Computed values

compound  space group  case  method  remark  result
tetragonal TiPtHg  P4/nmm  under +3.6% shear between [100] and [001]  r2SCAN  -  lowest ω_opt(Γ) (< 0 if imaginary) 37.60 cm^-1
orthorhombic LaV3O9  C222_1  -  r²SCAN shifted to the HSE06 gap  -  static index of refraction (electronic only) 1.98; ε_inf 3.91; n at 589 nm 2.04; Δn(λ → ∞) 0.114; birefringence at 589 nm 0.123; Abbe number 21
L12 ScAl3  -  -  rVV10  -  elastic tensor component C33 182 GPa; elastic tensor component C44 73.4 GPa; elastic tensor component C66 73.4 GPa
monoclinic Sr4Ti5Si4O22  C2/m  -  r²SCAN shifted to the HSE06 gap  -  refractive index at 589 nm in a direction 46° from the a axis 1.94; refractive index at 589 nm at 22° to the c axis 1.98; n_b(589 nm) 2.06
orthorhombic CaLaGaO4  Pnma  free holes  HSE06 with spin–orbit coupling  The holes are so heavy that they may hop rather than move in bands, which the calculation assumes  thermopower S with 1e+18 carriers/cm³ at 600 K 800 uV/K; thermopower S with 1e+19 carriers/cm³ at 600 K 602 uV/K; thermopower S with 1e+20 carriers/cm³ at 600 K 403 uV/K; thermopower S with 1e+21 carriers/cm³ at 600 K 207 uV/K
tetragonal Sr2AlTaN4  I-4  -  HSE06  -  calculated smallest direct band-gap energy E_g,dir 3.84 eV; calculated band gap including spin-orbit coupling 3.79 eV; theoretical density 5.84 g/cm^3; formation energy ΔE_cp relative to the most competing phases 92 meV/atom
tetragonal PtNiAl2  I-4m2  -  HSE06  -  density of electronic states g(E) within roughly 0.2 eV on either side of the Fermi level 0.168 states/eV per atom; average electron speed at the Fermi level 10.51 10⁵ m/s; energy relative to the Fm-3m phase 57.50 meV/atom
rhombohedral AuIn2Cu2Sb  R-3m  -  PBEsol  -  formation energy per atom -0.04 eV/atom
pyrochlore Lu2V2O7  -  neutral O-site vacancy, 48f (0.42, 0.12, 0.12), under oxygen-rich growth conditions  r²SCAN+U  -  net moment change 2 Bohr magnetons
rhombohedral Nb2VC2  R-3m  double counting: fixed, bands: r2scan, kelvin: 600  r²SCAN+DMFT at 600 K with a fixed double counting, paramagnetic  -  PM-state E_gap (DMFT) 0.0 eV; DMFT mass enhancement 1/Z 1.12; Sommerfeld parameter γ per f.u. in dynamical mean-field theory (DMFT) 5.1 mJ/(mol K²); max. long-lived local moment m_z (DMFT, PM phase) 0.08 Bohr magnetons; largest DMFT instantaneous local moment m_inst along the spin quantisation axis 1.73 Bohr magnetons
Cd3Zn5S2Te6  Cm  neutral S vacancy (next to 1 Cd and 3 Zn), 32-atom cell, from the pure elements  HSE06  doubtful: it includes the strain energy of another functional's geometry  E_form 3.00 eV
monoclinic Be2Sn2AsP3  C2  P-site Ge  r²SCAN, against HSE06's band edges  -  acceptor transition level relative to the valence band maximum 0.27 eV; min(E_T − E_V, E_C − E_T) for the deepest defect level 0.27 eV; defect PL peak position 1.06 eV; classical capture barrier 1.83 eV
Sc2AgAl9  P4/mmm  -  r2SCAN  -  imaginary part of the interband dielectric function at 3 eV 18; imaginary part of the interband dielectric function at 5 eV 6.1
monoclinic BaHBr2  Pm  -  LDA  doubtful: it includes the strain energy of another functional's geometry  formation energy per atom -1.89 eV/atom
tetragonal KIn4(PF6)4Br  I4  -  DD-RSH-CAM with spin-orbit coupling  -  calculated smallest vertical gap relative to the band gap E_g, both from DD-RSH-CAM 0.05 eV
NASICON-type NaTi2(PO4)3  -  free carriers (electrons)  r²SCAN with spin–orbit coupling  The electrons are so heavy that they may hop rather than move in bands, which the calculation assumes  thermopower S with 1e+18 carriers/cm³ at 300 K -763 uV/K; thermopower S with 1e+19 carriers/cm³ at 300 K -565 uV/K; thermopower S with 1e+20 carriers/cm³ at 300 K -366 uV/K; thermopower S with 1e+21 carriers/cm³ at 300 K -170 uV/K
monoclinic Cs3TbTm2Se6  C2/m  -  r²SCAN+rVV10 shifted to the HSE06 gap  4f levels left out  photon energy at which the direct absorption coefficient reaches 1 μm⁻¹ 3.37 eV; calculated energy difference ΔE (absorption onset minus band gap) 0.80 eV; photon energy at which the direct absorption coefficient reaches 10 μm⁻¹ 3.46 eV; direct absorption coefficient at 589 nm 0.00 per μm; theoretical maximum power conversion efficiency of a 0.5 μm thick solar cell from direct absorption 1.4 %
hexagonal InS  P6_3/mmc  -  an independent-particle absorption spectrum (r²SCAN+rVV10, shifted to HSE06's gap)  -  calculated offset of the absorption edge above E_g 0.09 eV; birefringence at 589 nm 0.210; n at 589 nm 2.79
β-Al1.25Ga0.75O3/β-Al0.75Ga1.25O3 on β-Al1.25In0.25Ga0.5O3(−201)  -  -  a dielectric-dependent hybrid with spin–orbit coupling  -  conduction band offset of β-Al0.75Ga1.25O3 with respect to β-Al1.25Ga0.75O3 -0.471 eV; calculated bandgap of β-Al1.25Ga0.75O3 6.499 eV; calculated bandgap of β-Al0.75Ga1.25O3 5.869 eV
orthorhombic TiIrO4  Cmmm  -  r2SCAN  -  formation energy per atom -2.07 eV/atom
monoclinic CsK2BP2  C2/c  -  r²SCAN+rVV10  -  EFG V_zz (Cs) 6.29 ×10²¹ V/m²; Cs-site field-gradient asymmetry parameter 0.83; magnitude of the Cs quadrupole coupling constant 0.522 MHz; position of the highest-frequency peak in the cesium NQR spectrum 0.104 MHz; EFG V_zz (K) -1.85 ×10²¹ V/m²; K-site field-gradient asymmetry parameter 0.80
tetragonal La5Y4Mg  P4/mmm  -  r2SCAN  -  shortest La–Mg bond length 3.45 Å; shortest La–Y bond length 3.65 Å
triclinic TaAsO4  P-1  -  r2SCAN  without LO-TO splitting  top zone-centre optical mode 952 cm^-1
C12H24INaO6  R-3  (11-20) surface, ending in half a plane of H6C2 over C  r²SCAN+rVV10  -  surface energy 0.22 J m-2